Task: estimate the MACE-MPA-0 (machine-learned potential) result for thallous chloride (TlCl) (Fm3̄m).
Answer: cell volume (8 atoms) 279.9 Å³

Task: estimate the MACE-MPA-0 (machine-learned potential) result for Pd₃Hg (Pm3̄m).
Answer: cell volume (Z = 1) 67.04 Å³

Q: What does SOGGA give for Zr₄Cd (C2/m)?
A: The cell volume is 217.3 Å³ and the number of formula units Z is 2.

Task: estimate the PBE result for BaZrN2 (P4/nmm).
Answer: cell volume (Z = 2) 147.4 Å³

Q: What does MACE-MPA-0 (machine-learned potential) give for NbTa₂C₂ (R3̄m)?
A: The cell volume (hexagonal axes) is 193.7 Å³ and the number of formula units Z is 3.

Task: estimate the r2SCAN+D4 result for InGa₂P₃ (C2/m).
Answer: cell volume 524.0 Å³ and number of formula units Z 4

Task: estimate the rMS-RPBEl result for Mg₃Dy (Fm3̄m) (remark: not the ground state).
Answer: cell volume (16 atoms) 413.0 Å³

Q: What does MACE-MPA-0 (machine-learned potential) give for hexagonal perovskite Ba₅Nb₄O₁₅?
A: The cell volume (24 atoms) is 361.4 Å³ and the volume per atom is 15.06 Å³.

Task: estimate the HSE06 result for beryllium phosphorus nitride (BeP₂N₄) (I4̄2d).
Answer: cell volume (Z = 4) 236.6 Å³

Q: What does r2SCAN give for NbWGeC₃ (P3m1)?
A: The cell volume (6 atoms) is 78.01 Å³.

Task: estimate the rev-vdW-DF2 result for GeSi₂ (P3m1).
Answer: cell volume (12 atoms) 256.8 Å³

Task: estimate the LDA result for YScP2 (R-3m).
Answer: cell volume (hexagonal axes, Z = 3) 233.6 Å³

Q: What does r2SCAN+rVV10 give for Ca4Bi2S (I4/mmm)?
A: The cell volume (14 atoms) is 440.7 Å³.

Q: What does r2SCAN+U give for zirconium diphosphate (ZrP₂O₇) (R3̄)?
A: The cell volume (hexagonal axes, 30 atoms) is 478.8 Å³.

Q: What does MACE-MPA-0 (machine-learned potential) give for D019 MoCo₃?
A: The cell volume (Z = 2) is 92.59 Å³.

Task: estimate the CHGNet 0.3.0 (machine-learned potential) result for aluminium arsenate (AlAsO₄) (P2/c).
Answer: cell volume 110.0 Å³ and number of atoms in the cell 12

Q: What does r2SCAN+rVV10 give for K₃CaY₃Te₇ (R3m)?
A: The cell volume (hexagonal axes, 42 atoms) is 1465 Å³.

Q: What does HSE06+D3(BJ) give for ZrSn₂S₆ (R3̄)?
A: The cell volume (hexagonal axes) is 592.0 Å³, the number of formula units Z is 3 and the volume per atom is 21.93 Å³.

Task: estimate the PBEsol result for Sc₄PtAg₃ (P4/mmm).
Answer: cell volume (Z = 1) 150.4 Å³

Task: estimate the r2SCAN+rVV10 result for Rb₂TlF₃ (I4/mmm).
Answer: cell volume (Z = 2) 257.9 Å³

Q: What does revPBE give for Pt (Fm-3m)?
A: The cell volume is 63.32 Å³ and the number of atoms in the cell is 4.

Q: What does PBE give for L11 PtCu (R-3m)?
A: The cell volume (hexagonal axes) is 84.54 Å³ and the number of formula units Z is 3.

Q: What does r2SCAN+U give for Mo₂O(PO₄) (I4₁/amd)?
A: The cell volume (Z = 4) is 402.9 Å³.

Task: estimate the HSE06 result for NpCl3 (P63/m).
Answer: cell volume (8 atoms) 205.9 Å³

Task: estimate the PBE result for In₂GaAlO₆ (R3).
Answer: cell volume (hexagonal axes) 331.2 Å³ and number of atoms in the cell 30

Task: estimate the SevenNet-l3i5+D3(BJ) (machine-learned potential) result for Al₂AsPO₈ (P222).
Answer: cell volume 176.3 Å³ and number of formula units Z 1

Q: What does vdW-DF give for Al₃PAs₂ (P3̄m1)?
A: The cell volume is 113.7 Å³ and the number of formula units Z is 1.

Q: What does PBEsol give for Ca₆Zn₂N (Fm3̄m)?
A: The cell volume (36 atoms) is 953.7 Å³.

Q: What does r2SCAN give for Ba2Ir2Si2B (C2/m)?
A: The cell volume is 319.5 Å³ and the number of formula units Z is 2.

Task: estimate the PET-OMAD-S (machine-learned potential) result for InSc₄AlSb₆ (Cm).
Answer: cell volume 808.0 Å³ and number of atoms in the cell 24

Q: What does r2SCAN give for Mn3Al2Si4 (C2)?
A: The cell volume (Z = 2) is 212.8 Å³.

Q: What does MACE-MPA-0 (machine-learned potential) give for Y₂PdPtAu₂Ag₂ (C222) (remark: doubtful: it relaxed to a cell whose proportions differ from the given one's by over 8%)?
A: The cell volume is 312.0 Å³, the number of formula units Z is 2 and the volume per atom is 19.50 Å³.